Q: What does r2SCAN give for Ga2Ni9Sb [P4/mmm]?
A: The energy of formation is -0.22 eV/atom.

Task: estimate the r2SCAN result for Y3PdIn2Al3 [P-62m].
Answer: energy of formation -0.72 eV/atom

Task: estimate the r2SCAN+SOC result for Ag4Sr2Ba [Immm] (remark: doubtful: it includes the strain energy of another functional's geometry).
Answer: energy of formation -0.29 eV/atom

Task: estimate the HSE06+D3(BJ) result for ordered W0.5Mo0.5S1.25Te0.75 [P3m1] (remark: doubtful: it includes the strain energy of another functional's geometry).
Answer: energy of formation -0.66 eV/atom

Q: What does r2SCAN give for Zn3Ag [P63/mmc]?
A: The energy of formation is -0.03 eV/atom.

Task: estimate the r2SCAN result for ordered CuIn0.75Ga0.25O2 [P-3m1].
Answer: energy of formation -1.33 eV/atom

Task: estimate the r2SCAN result for ZnSrTe2 [Cc] (spin polarisation off).
Answer: energy of formation -1.25 eV/atom

Task: estimate the rev-vdW-DF2 result for ZrHfCGe [P-6m2].
Answer: energy of formation -0.90 eV/atom